First-principles data

Calculations on La6RuIr2Cl3 (space group C2/m) with r2SCAN+rVV10 yield a volume-normalised absorption cross-section of a small spherical particle in water over 400–700 nm of 12 μm²/μm³ and a volume-normalised absorption cross-section of a small spherical particle in water over 700–1350 nm of 8.3 μm²/μm³.